Q: What does HISS give for AgAl4 (I4/mmm, #139)?
A: The unit cell volume is 164.2 Å³ and the number of atoms in the cell is 10.

Task: estimate the PBEsol result for Sc3As2Se (C2/c, #15).
Answer: unit cell volume (24 atoms) 475.7 Å³ and volume per atom 19.82 Å³

Q: What does PW91 give for cubic NbN?
A: The unit cell volume (8 atoms) is 86.74 Å³ and the volume per atom is 10.84 Å³.

Task: estimate the r2SCAN result for MnRuIr4 (P2/m, #10) (remark: doubtful).
Answer: unit cell volume 84.21 Å³, number of atoms in the cell 6 and volume per atom 14.03 Å³

Q: What does r2SCAN give for ScZr3Rh4 (Pmmm, #47)?
A: The unit cell volume (8 atoms) is 139.4 Å³.

Task: estimate the PET-OMat-S (machine-learned potential) result for VNi3Si8 (Cmmm, #65).
Answer: unit cell volume (24 atoms) 331.4 Å³

Q: What does LDA give for Cd6S3SeTe2 (Pmm2, #25)?
A: The unit cell volume is 333.0 Å³ and the number of atoms in the cell is 12.

Task: estimate the MACE-MPA-0 (machine-learned potential) result for Si3C2Sn (P3m1, #156).
Answer: unit cell volume 187.7 Å³ and number of atoms in the cell 12

Task: estimate the r2SCAN result for Sb2GaP2As (I4mm).
Answer: unit cell volume (Z = 2) 265.5 Å³

Q: What does PBEsol give for KYNi3As3O (P4/nmm, #129)?
A: The unit cell volume (Z = 4) is 623.2 Å³ and the volume per atom is 17.31 Å³.

Task: estimate the PBEsol result for scheelite-type PbWO4 (I41/a, #88).
Answer: unit cell volume (24 atoms) 355.6 Å³

Q: What does PBEsol give for IrAsTe (P21/c, #14)?
A: The unit cell volume (12 atoms) is 243.9 Å³.

Task: estimate the r2SCAN result for Pt2Si (I4/mmm, #139).
Answer: unit cell volume (Z = 2) 92.65 Å³ and volume per atom 15.44 Å³

Task: estimate the r2SCAN result for ScGaAl (Pnma, #62).
Answer: unit cell volume (12 atoms) 215.8 Å³

Task: estimate the r2SCAN result for 3C-Ag.
Answer: unit cell volume (4 atoms) 69.28 Å³ and volume per atom 17.32 Å³

Q: What does r2SCAN give for Ni3As (Cmcm, #63)?
A: The unit cell volume (Z = 4) is 189.4 Å³ and the volume per atom is 11.84 Å³.

Task: estimate the r2SCAN result for GaPO4 (C2221).
Answer: unit cell volume (24 atoms) 335.0 Å³

Task: estimate the HSEsol+SOC result for La3AsPSe (C2/c, #15).
Answer: unit cell volume 663.7 Å³ and number of atoms in the cell 24

Q: What does PBEsol give for Lu3SnC (Pm-3m, #221)?
A: The unit cell volume is 102.8 Å³ and the number of formula units Z is 1.

Task: estimate the MACE-MPA-0 (machine-learned potential) result for chalcopyrite CdGeP2 (I-42d, #122).
Answer: unit cell volume 371.2 Å³ and number of atoms in the cell 16

Q: What does r2SCAN give for Sr2MgSi2 (P4/mbm, #127)?
A: The unit cell volume (10 atoms) is 270.4 Å³ and the volume per atom is 27.04 Å³.

Task: estimate the MACE-MPA-0 (machine-learned potential) result for CoPdNi2Ge4 (Pm).
Answer: unit cell volume 114.1 Å³ and number of formula units Z 1

Q: What does r2SCAN give for Li8Ba16Sc8AlSi15 (P1, #1)?
A: The unit cell volume (Z = 1) is 1392 Å³ and the volume per atom is 29.01 Å³.

Q: What does r2SCAN give for RhCoZnAl (F-43m, #216)?
A: The unit cell volume (16 atoms) is 197.8 Å³.

Q: What does PBEsol give for ScTiAu2 (Pmma)?
A: The unit cell volume (8 atoms) is 141.2 Å³ and the volume per atom is 17.66 Å³.

Task: estimate the MEAM (force field) result for hcp Mo (remark: doubtful: it relaxed to a cell whose proportions differ from the given one's by over 8%).
Answer: unit cell volume 31.40 Å³, number of atoms in the cell 2 and volume per atom 15.70 Å³

Task: estimate the r2SCAN result for SnGe8Si3 (P3m1).
Answer: unit cell volume 276.3 Å³ and number of atoms in the cell 12

Task: estimate the rVV10 result for MgSb2F8 (C2/m).
Answer: unit cell volume (Z = 2) 317.3 Å³

Q: What does r2SCAN give for FeB-type LaSi?
A: The unit cell volume is 207.4 Å³, the number of formula units Z is 4 and the volume per atom is 25.92 Å³.

Task: estimate the PBE result for TaNb4P5 (P-6m2, #187).
Answer: unit cell volume 160.0 Å³ and number of atoms in the cell 10

Q: What does PBEsol give for BaSrPbF6 (Imm2, #44)?
A: The unit cell volume is 314.4 Å³, the number of formula units Z is 2 and the volume per atom is 17.46 Å³.

Task: estimate the r2SCAN result for Mg2VO3 (P-3m1).
Answer: unit cell volume (Z = 1) 56.70 Å³